Calculated properties

We ran DFT-r2SCAN on Ta5Nb4V in P4/mmm and found that its unit cell volume is 176.9 Å³ and its number of formula units Z is 1.